DFT results

Sc4CN [C2/m, no. 12] / r2SCAN / cell volume (12 atoms) 200.8 Å³
BaAl2TiO6 [R32] / PBE / unit cell volume (hexagonal axes) 332.3 Å³ / number of formula units Z 3
Hf2Nb3CN4 [Cm] / PBE / unit-cell volume 229.3 Å³ / number of formula units Z 2
CuGe2P3 [Cc] / r2SCAN / unit cell volume 458.6 Å³ / number of atoms in the cell 24
Pb2SnTiO6 [Imm2, no. 44] / MACE-MPA-0 (machine-learned potential) / unit-cell volume 272.7 Å³ / number of formula units Z 2
W3Zn3O8 [R-3m, no. 166] / r2SCAN / unit-cell volume (hexagonal axes, 42 atoms) 457.7 Å³ / volume per atom 10.90 Å³
2H-BaNiO3 / OFR2 / unit-cell volume (Z = 2) 129.3 Å³ / volume per atom 12.93 Å³
Cd3HgS2Se2 [Pm, no. 6] / PBE / volume of the conventional unit cell 225.4 Å³ / number of formula units Z 1 / volume per atom 28.18 Å³